Computed values

Compound	Symmetry	Method	Result
SrCaZrTiO6	I-4	MACE-MPA-0 (machine-learned potential)	conventional cell volume (20 atoms) 258.5 Å³
ZrTaGaC	P-6m2	PET-OMat-S (machine-learned potential)	volume of the unit cell 251.0 Å³; number of atoms in the cell 16; volume per atom 15.69 Å³